| Crystal | Symmetry | Method | Remark | Result |
|---|---|---|---|---|
| TiMoRe₂ | Fm3̄m | r2SCAN | - | unit-cell volume 241.0 Å³; number of atoms in the cell 16; volume per atom 15.06 Å³ |
| Y₄InGaO | Pm | SevenNet-l3i5 (machine-learned potential) | - | unit-cell volume (Z = 2) 364.4 Å³; volume per atom 26.03 Å³ |
| Mg₄SnGe | P4/mmm | PET-OMAD-S (machine-learned potential) | - | conventional cell volume 140.8 Å³; number of formula units Z 1 |
| Li₃As | P6₃/mmc | r2SCAN | - | volume of the unit cell 126.8 Å³; number of atoms in the cell 8 |
| Cu8PdPt | P4/m | r2SCAN | - | unit cell volume 122.6 Å³; number of atoms in the cell 10 |
| Ba4PtGa3 | Pmm2 | r2SCAN | - | unit-cell volume (8 atoms) 269.1 Å³ |
| MnCu₃Fe₆Al₆ | C2 | MACE-MPA-0 (machine-learned potential) | - | volume of the conventional unit cell (32 atoms) 392.1 Å³; volume per atom 12.25 Å³ |
| Zn₂MoO₄ | C2/c | PBEsol | - | volume of the conventional unit cell 365.1 Å³; number of formula units Z 4 |
| NaBa₂Ni₃O₆ | Fmmm | PBE+U | - | cell volume V (Z = 8) 1369 Å³ |
| Ba2AuI2 | P-3m1 | vdW-DF-cx | - | cell volume V (Z = 1) 220.7 Å³ |
| In₂CO | P4/mmm | PBE | - | unit cell volume (Z = 1) 55.05 Å³ |
| Ti₄VCo | P4/mmm | PET-OMat-S (machine-learned potential) | - | conventional cell volume 90.58 Å³; number of formula units Z 1 |
| Zn₂SeO₃ | Pn3̄m | MACE-MPA-0 (machine-learned potential) | - | unit cell volume (12 atoms) 158.9 Å³; volume per atom 13.24 Å³ |
| VSe | P6₃/mmc | PBE | not the ground state | cell volume V (4 atoms) 71.44 Å³ |
| AuAgIn₄ | P4/mmm | PET-MAD-S 1.6 (machine-learned potential) | - | conventional cell volume (Z = 1) 144.1 Å³; volume per atom 24.02 Å³ |
| InAlN₂ | P3m1 | PET-OMAD-S (machine-learned potential) | - | volume of the conventional unit cell 51.68 Å³; number of formula units Z 1 |